Calculated properties

1. orthorhombic Ca$_2$SiO$_4$ (Fddd): rigid-ion Morse (force field) unit cell volume 749.8 Å³, number of formula units Z 8, volume per atom 13.39 Å³
2. hexagonal ZrWIr$_6$ (P$\bar{6}$m2): HISS+SOC conventional cell volume (8 atoms) 116.8 Å³
3. monoclinic BiCr$_2$Te$_4$ (P2/m): r²SCAN volume of the unit cell 210.1 Å³, number of formula units Z 1, volume per atom 30.01 Å³
4. orthorhombic GeBr$_2$ (Pnma): r2SCAN+rVV10 volume of the conventional unit cell 393.5 Å³, number of formula units Z 4
5. tetragonal BaCrO$_4$ (I4$_1$/a): CHGNet 0.3.0 (machine-learned potential) unit cell volume (24 atoms) 398.5 Å³
6. Li2Co(CO3)2 (Fdd2): r2SCAN+U unit-cell volume (Z = 8) 953.0 Å³
7. monoclinic ScIn$_2$AlO$_6$ (Cm): GGA-PBE volume of the conventional unit cell 244.9 Å³, number of formula units Z 2, volume per atom 12.25 Å³
8. monoclinic V$_3$Sb$_2$ (C2/m): r²SCAN unit-cell volume 374.4 Å³, number of formula units Z 4, volume per atom 18.72 Å³